* monoclinic NiRuAs4 (space group P2/m, No. 10): DFT (r2SCAN) mean atomic volume 17 A^3/atom
* monoclinic Ca2SiF8 (space group C2/m, No. 12), for T = 600 K: DFT (r2SCAN) wavenumber below which vibrational modes carry 50% of the heat current 79 1/cm, wavenumber below which vibrational modes carry 90% of the heat current 285 1/cm
* amorphous In30.8Ga7.3Zn2.4O59.5: r²SCAN with HSE06's shift (remark: a learned potential made the glass) real part of the refractive index at 633 nm 2.103
* orthorhombic YCuSnSeS2 (space group Cmcm, No. 63), hole carriers: r²SCAN + spin-orbit coupling (remark: The undoped crystal's own electrons and holes change the coefficient by 10 μV/K or more up to 10¹⁸ per cm³ at 900 K, and the second set's often at heavier doping and lower temperature too. Those values hang on the gap, and on giving electrons and holes the same relaxation time. r2SCAN usually makes a gap too narrow) 900 K Seebeck coefficient when doped to 1e+18 carriers per cubic centimeter 622 μV K⁻¹, 900 K Seebeck coefficient when doped to 1e+19 carriers per cubic centimeter 545 μV K⁻¹, 900 K Seebeck coefficient when doped to 1e+20 carriers per cubic centimeter 349 μV K⁻¹, 900 K Seebeck coefficient when doped to 1e+21 carriers per cubic centimeter 154 μV K⁻¹
* Na3Sc2SbS6 (space group C2/m): DFT (r2SCAN) electron effective mass m_e* at 12° to [101] 1.1 m₀, electron m* (∥ b) 1.6 m₀, electron effective mass m_e* at 14° to [10−1] 1.6 m₀
* LaAs3S6 (space group P21/m): r²SCAN+rVV10 mean Bader effective charge Q_B of La 1.86 e, mean Bader effective charge Q_B of As 0.93 e, mean Bader effective charge Q_B of S -0.77 e
* trigonal Ag2ScInO4 (space group P-3m1, No. 164), indium-on-silver antisite defect: hybrid DFT (HSE06) (remark: further charges may be stable) (+2/+1) defect level above the top of the valence band 0.95 eV, (+2/+1) defect level below the bottom of the conduction band 1.23 eV, (+1/0) defect level above the top of the valence band 1.36 eV, (+1/0) defect level below the bottom of the conduction band 0.82 eV
* tetragonal Pd2Te (space group I4/mmm, No. 139): DFT (r2SCAN) Drude plasma frequency 6.69 eV, rms Fermi velocity ⟨v_F²⟩^(1/2) 8.04 ×10⁵ m/s, interconnect figure of merit ρλ 8.97 ×10⁻¹⁶ Ω m², ħω_p,min 6.51 eV, maximum plasma frequency 7.04 eV, resistivity–mean free path product along the best axis 8.09 ×10⁻¹⁶ Ω m²
* tetragonal PdAu2 (space group I4/mmm, No. 139): DFT (r2SCAN) real part ε_1 of the complex permittivity for 633 nm light -7.9, imaginary permittivity ε″ at 633 nm 15
* monoclinic Ba2Si3O8 (dibarium trisilicate) (space group P2_1, No. 4), for T = 600 K: DFT (r2SCAN) median free path of the heat carriers 5.1 nm, κ-weighted median phonon speed 2.3 km s⁻¹, median heat-carrier lifetime 2.0 ps
* rhombohedral C9H18AgClN6S3 (space group R3c, No. 161): hybrid DFT (HSE06) calculated smallest direct gap 4.52 eV, bandgap calculated with spin–orbit coupling (SOC) 4.48 eV
* tetragonal BaAg2SiSe4 (space group I-42m, No. 121), biaxial ε_∥ = +1%, (001) plane: PET-OMAD-S (machine-learned potential) elastic strain energy 1.182 meV/atom, mean biaxial stress (tension positive) 0.756 GPa
* strontium pyroantimonate weberite, biaxial ε_∥ = -2.4%, (001) plane: DFT (PBEsol) min. optical phonon freq. at Γ (imag. as negative) 49.01 1/cm, average ε_∞ 4.034, polarization-averaged long-wavelength refractive index 2.009
* KYSe2 (space group R-3m): DFT (PBEsol) calculated density 4.227 g cm⁻³, mean nearest-neighbor separation 2.958 Å, unit-cell parameter a 4.146 Å, cell parameter along the c axis 22.64 Å, mean distance d_avg of the 6 nearest atoms from the Y site 2.858 Å
* orthorhombic SrBi2O4 (space group Pbam, No. 55): r²SCAN+rVV10 mean atomic volume 20 A^3/atom
* cubic TiCoCuAl (space group F-43m, No. 216), substitutional zinc on the copper site, 1/8 substitution: DFT (PBEsol) energy of substitution 0.1 eV
* tetragonal Ca2Ga7Ge (space group P-4m2, No. 115): DFT (r2SCAN) resistivity–mean free path product along the worst axis 82.5 ×10⁻¹⁶ Ω m²
* Nb2MoO3 (space group P4/mmm): DFT (PBEsol) calculated density 7.64 g cm⁻³, E_hull (compound itself excluded from the hull) 156 meV/atom, total density of states (TDOS) at E_F 0.55 per eV per atom
* Li3MgNi3O8 (space group P1): r²SCAN+U net magnetic moment μ 0.1 μB per atom
* orthorhombic KAuNpS3 (space group Cmcm, No. 63): r²SCAN+rVV10 V_zz(K) -0.70 ×10²¹ V/m², unsigned quadrupole coupling constant (QCC) of K 1.03 MHz, highest nuclear quadrupole resonance frequency of potassium 0.552 MHz
* Si (100) on an AcOBr (001) substrate: r²SCAN+rVV10 work per unit area to separate the interface into two free surfaces 0.434 J/m^2, minimum atom–atom distance between film and substrate 2.64 Å, interface dipole (ID) 0.499 eV
* rhombohedral Zn3Al2SeS5 (space group R3, No. 146): DFT (r2SCAN) √⟨u²⟩ per Cartesian component for Zn at 0 K 0.048 Å, √⟨u²⟩ per Cartesian component for Al at 0 K 0.052 Å, √⟨u²⟩ per Cartesian component for Se at 0 K 0.043 Å, √⟨u²⟩ per Cartesian component for S at 0 K 0.052 Å
* orthorhombic Cs2Pd3Te4 (space group Fmmm, No. 69): r²SCAN+rVV10 shifted to the HSE06 gap calculated energy difference ΔE (absorption onset minus band gap) 0.31 eV, photon energy hν at the 10 per micron onset of direct absorption 1.90 eV, direct contribution to the absorption coefficient at 589 nm 30 per μm, ideal solar cell efficiency for a 0.5 μm thick absorber with direct absorption only 24.1 %
* monoclinic CoU2F10·8H2O (space group P2_1/c, No. 14): hybrid DFT (HSE06) calculated smallest direct gap 3.52 eV
* Fm-3m SnTe(100) on I4/mmm CaO2(001): r²SCAN+rVV10 with HSE06 band edges valence band discontinuity ΔE_v (positive if higher in the film) 1.09 eV, conduction band discontinuity ΔE_c (positive if higher in the film) -3.77 eV
* tetragonal ThIrSi3 (space group I4mm, No. 107): DFT (r2SCAN) ħω_p,a 4.2 eV, Drude plasma energy ħω_p in the c direction 2.8 eV
* cubic Mg6GeO8 (space group Fm-3m, No. 225), at 12 GPa: DFT (r2SCAN) mean atomic volume 9 A^3/atom
* BaCaZnP2 (space group Cmc21): HSE06 + spin-orbit coupling intrinsic Seebeck coefficient at 600 K with DOS scattering -734 μV K⁻¹, intrinsic Seebeck coefficient at 900 K with DOS scattering -530 μV K⁻¹
* PbP2O7 (space group P21): hybrid DFT (HSE06) calculated E_g 3.6 eV
* tetragonal Ti3Ga (space group I4/mmm, No. 139), biaxial ε_∥ = +1%, (001) plane: DFT (r2SCAN) strain along the (001) plane normal -0.893 %
* TiTaWRu (space group P4mm): DFT (r2SCAN) optical reflectivity R at 450 nm 55 %, optical reflectivity R at 550 nm 57 %, optical reflectivity R at 633 nm 59 %, optical reflectivity R at 650 nm 59 %
* Tc (10-10) on a Gd2BiO2 (101) substrate: r²SCAN+rVV10 work per unit area to separate the interface into two free surfaces 1.93 J/m^2, minimum atom–atom distance between film and substrate 2.06 Å, contact potential difference V_CPD 0.97 eV